Task: estimate the DFT-HSE06 result for ordered ZnS0.25Se0.25Te0.5 [R3m, rhombohedral].
Answer: lowest Γ-point phonon frequency excluding acoustic modes (imaginary reported as negative) 37.51 cm-1

Task: estimate the DFT-r2SCAN result for NiCa2SrBa [P4/mmm, tetragonal].
Answer: reflectance trough wavelength 430 nm and dip reflectance 52 %

Task: estimate the r2SCAN+rVV10 result for BiSr2Fr2Sb [P4mm, tetragonal].
Answer: ab-plane effective electron mass 0.18 m_0 and electron mass parallel to the c-axis 0.20 m_0

Q: What does rVV10 give for CHN5O3 [Cc] (-1.6% uniaxial strain along [001]) (remark: doubtful)?
A: The m_h* (harmonic average over directions) is 4.231 m_0.

Task: estimate the DFT-r2SCAN result for Pd2Mg [Pnma, orthorhombic].
Answer: ρ(300 K) for 8 nm × 8 nm wire (r2SCAN, SOC-corrected where applicable) 14.7 μΩ cm, Drude momentum relaxation time of electrons at 300 K in r2SCAN, with any spin-orbit coupling correction included 46.0 fs, phonon-limited resistivity at 77 K from the Ziman formula (r2SCAN, including any spin-orbit correction) 0.86 μΩ cm, ħω_p (r²SCAN) 4.66 eV, temperature coefficient of the phonon-limited resistivity at 300 K (r2SCAN, with any spin-orbit correction) 0.357 % per K and ratio of worst-direction to best-direction resistivity in r2SCAN, after any SOC correction 1.79

Q: What does DFT-HSE06 give for the Hf-Ca pair (HfY–CaY) in cubic yttrium sesquioxide?
A: The association energy (positive if bound) for Fermi energy at mid-gap is 0.37 eV, the association energy (positive if bound) for Fermi energy at the conduction band edge is -0.05 eV and the association energy (positive if bound) for neutral defects is 4.95 eV.

Q: What does DFT-r2SCAN give for FeRh2Se4 [C2/m]?
A: The rms vibrational amplitude of Fe in the a direction at 298 K is 0.096 Å, the u_rms(Fe) along b at 298 K is 0.114 Å, the u_rms of Fe along c at 298 K is 0.115 Å, the rms vibrational amplitude of Rh in the a direction at 298 K is 0.085 Å, the u_rms(Rh) along b at 298 K is 0.071 Å and the u_rms of Rh along c at 298 K is 0.069 Å.

Task: estimate the r2SCAN+rVV10 and r2SCAN result for GaCsS3 [P2_1/c, monoclinic].
Answer: band center of the strongest IR absorption 318 cm-1, maximum IR mode intensity 134 km/mol, sum of IR intensities 727 km/mol and frequency of the highest polar LO mode 490 cm-1

Task: estimate the DFT-HSE06 result for Mo3Mg4O12 [Pnma, orthorhombic].
Answer: calculated E_g^dir 1.72 eV

Q: What does r2SCAN+rVV10 give for C18H15ISn [P-1, triclinic]?
A: The Sn 5s orbital occupancy per atom is 1.1, the occupied Sn 5s band center relative to the valence band maximum is -6.70 eV, the Sn 5p orbital occupancy per atom is 1.9, the C 2p orbital occupancy per atom is 3.2, the H 1s orbital occupancy per atom is 0.7 and the occupied H 1s band center relative to the valence band maximum is -5.01 eV.

Q: What does DFT-r2SCAN give for Sn on Ga's site next to a vacancy of Ga in β-Ga2O3 [C2/m] (remark: Sn_Ga–v_Ga can rearrange into a lower defect)?
A: The metastable ε(+/0) − E_v is 0.06 eV, the metastable ε(0/-) − E_v is 1.05 eV and the metastable ε(-/2-) − E_v is 0.80 eV.

Q: What does DFT-PBEsol give for Zn2AgCu2Ca [P-3m1, trigonal]?
A: The electronic density of states near the Fermi level (within about 0.2 eV) is 0.379 states/eV per atom.

Task: estimate the DFT-r2SCAN result for ordered Ba0.5Ca0.5ZnSi [P-3m1, trigonal].
Answer: Ba-site V_zz -7.53 ×10²¹ V/m², quadrupole asymmetry parameter for barium 0.00, unsigned quadrupole coupling constant (QCC) of Ba 43.0 MHz, position of the highest-frequency peak in the barium NQR spectrum 21.5 MHz, Ca-site V_zz -0.08 ×10²¹ V/m² and quadrupole asymmetry parameter for calcium 0.00

Task: estimate the r2SCAN+rVV10 result for the cubic Rb2Te(111)/tetragonal CuGaS2(101) interface.
Answer: ideal work of separation (W_sep) 0.286 J m⁻², shortest film–substrate distance 2.51 Å and interface dipole -1.34 eV

Q: What does r2SCAN+rVV10 give for ordered Sn0.75Ge0.25Te [R3m, rhombohedral] (at 300 K)?
A: The wavenumber below which vibrational modes carry 50% of the heat current is 51 cm-1 and the wavenumber below which vibrational modes carry 90% of the heat current is 101 cm-1.

Q: What does r2SCAN+rVV10 give for InN2H6F3 [C2/m, monoclinic]?
A: The N–H nearest-neighbor distance is 1.02 Å, the H–F nearest-neighbor distance is 1.83 Å and the In–F nearest-neighbor distance is 2.07 Å.

Task: estimate the DFT-r2SCAN result for SrIrSn [C2/m].
Answer: resistivity–mean free path product along the worst axis 127 ×10⁻¹⁶ Ω m²

Task: estimate the DFT-r2SCAN result for Ru4MgY5 [P4/mmm, tetragonal] (remark: metallic, and in good metals electrons carry most of the heat).
Answer: B/G ratio 2.04, longitudinal sound velocity 4.43 km s⁻¹, transverse speed of sound 2.41 km s⁻¹, average sound velocity 2.69 km s⁻¹, Debye temperature T_D 289 K and κ_min 0.67 W m⁻¹ K⁻¹

Q: What does DFT-r2SCAN give for HfInBa2O6 [Fm-3m, cubic]?
A: The mean Ba Bader volume is 22.8 Å^3, the mean In Bader volume is 11.0 Å^3, the mean Hf Bader volume is 9.7 Å^3 and the mean O Bader volume is 13.9 Å^3.

Q: What does r2SCAN with HSE06 band edges give for Bi vacancy in Bi2TeO6 [P21/c]?
A: The zero-phonon line (ZPL) for electron capture at q = -2 is 2.86 eV, the Franck–Condon relaxation energy on electron trapping by the -2 charge state is 1.39 eV, the average phonon energy ⟨ħω⟩ for electron trapping at a defect of charge -2 is 50 meV, the lower-bound estimate of the Huang–Rhys parameter S for electron trapping in charge state -2 is 27.8, the classical CC-diagram barrier to nonradiative electron trapping by a defect of charge -2 is 0.39 eV and the luminescence peak if a centre of charge -2 captures an electron radiatively is 1.47 eV.

Task: estimate the DFT-r2SCAN result for ordered Ba0.25Sr0.75Pt2 [R3m, rhombohedral].
Answer: single-crystal elastic constant C11 201 GPa, single-crystal elastic constant C12 92.8 GPa, single-crystal elastic constant C13 86.8 GPa, single-crystal elastic constant C33 203 GPa, single-crystal elastic constant C44 47.9 GPa and single-crystal elastic constant C14 -8.2 GPa

Q: What does PBEsol+DMFT give for Pt3TcO6 [Cmmm, orthorhombic] (+3% biaxial strain in the (010) plane, other dimensions held)?
A: The largest persistent d-electron local moment in the paramagnet is 0.046 μ_B, the largest instantaneous d-shell moment m_inst is 1.123 μ_B and the quasiparticle mass enhancement is 1.019.

Q: What does DFT-r2SCAN give for monoclinic sodium metathioantimonite [C2/c, monoclinic]?
A: The unsigned quadrupole coupling constant (QCC) of Sb is 321 MHz, the position of the highest-frequency peak in the antimony NQR spectrum is 87.7 MHz, the S-site V_zz is 11.3 ×10²¹ V/m², the quadrupole asymmetry parameter for sulfur is 0.87, the unsigned quadrupole coupling constant (QCC) of S is 18.9 MHz and the position of the highest-frequency peak in the sulfur NQR spectrum is 10.6 MHz.

Q: What does DFT-HSE06 give for the (001) surface of indium(II) oxide [I4/mmm, tetragonal] (terminated by In over 2 O, from the bulk band edges)?
A: The surface ionization potential is 5.69 eV.